r²SCAN+SOC predicts that electrons in the conduction band of MgSb₄Te₇ in P-3m1 (remark: The undoped crystal's own electrons and holes change the coefficient by 10 μV/K or more up to 10¹⁸ per cm³ at 300 K, up to 10¹⁹ at 600 K and up to 10¹⁹ at 900 K, and the second set's often at heavier doping and lower temperature too. Those values hang on the gap, and on giving electrons and holes the same relaxation time. r2SCAN can close a real gap. HSE06 gives these bands a gap of 0.12 eV) has a Seebeck coefficient at 900 K (doping 1e+20 per cm³) of -114 μV/K.
DFT-r2SCAN gives Ti₄Te₃Se in C2 (on the lattice of Hf4Te3Se) a lowest optical phonon at the zone centre (negative if imaginary) of 71.85 cm⁻¹.
r²SCAN+D3(BJ)-ATM predicts that Na₂YCuI₅Br in P1 has a formation energy of -1.5 eV/atom.
r²SCAN with HSE06 band edges gives lithium at the calcium position in CaMg₃SiN₄ in I4₁/a (in the growth that favours it most) (remark: further charges may be stable) a formation energy with Fermi level at valence band top (charge 0) of 1.98 eV and a formation energy with Fermi level at valence band top (charge -1) of 2.68 eV.